| Crystal | Symmetry | System | Method | Remark | Result |
|---|---|---|---|---|---|
| MnLa2BaN4 | Cmcm | - | r2SCAN meta-GGA | - | shear modulus of elasticity 46.3 GPa; modulus of elasticity 120 GPa; Poisson's ratio (μ) 0.30; volumetric mass density 6.16 g/cc; modulus of hydrostatic compression 99.3 GPa; universal anisotropy index A^U 0.41 |
| ordered Hg0.125Cd0.875Te | F-43m | antisite tellurium on the mercury sublattice | r2SCAN+rVV10 with HSE06 band edges | further charges may be stable | ZPL of the conduction-band-to-defect transition (initial charge state +1) 0.88 eV; relaxation energy for electron capture in charge state +1 0.34 eV; ⟨ħω⟩ (e⁻ capture, initial q = +1) 14 meV; S (Huang–Rhys, lower bound) for e⁻ capture at q = +1 24.4; classical activation energy for non-radiative electron capture by a centre of charge +1 0.22 eV; PL peak position for radiative electron capture by the +1 charge state 0.54 eV |